Computed values

Q: What does r2SCAN+rVV10 with HSE06 band edges give for a MnS(100)/LaN(100) heterostructure?
A: The valence band discontinuity ΔEv (positive if higher in MnS) is 0.45 eV and the conduction band discontinuity ΔEc (positive if higher in MnS) is 2.63 eV.

Task: estimate the r2SCAN+rVV10 with HSE06 band edges result for P-4m2 Ga2AsP(112) [zincblende (110)] on P-4m2 AlInP2(100) [zincblende (110)], fit 4 (remark: not checked against measurements).
Answer: valence band discontinuity ΔEv (positive if higher in Ga2AsP) 0.51 eV and conduction band discontinuity ΔEc (positive if higher in Ga2AsP) 0.08 eV

Q: What does r2SCAN+rVV10 with HSE06 band edges give for an YOF(0001)/AgScO2(01-12) heterostructure, coincidence cell 2?
A: The valence band discontinuity ΔEv (positive if higher in YOF) is -1.63 eV and the conduction band discontinuity ΔEc (positive if higher in YOF) is 1.51 eV.

Task: estimate the r2SCAN+rVV10 with HSE06 band edges result for an AlN(10-10)/hexagonal CdSe(10-10) heterostructure.
Answer: valence band discontinuity ΔEv (positive if higher in AlN) -1.32 eV and conduction band discontinuity ΔEc (positive if higher in AlN) 2.87 eV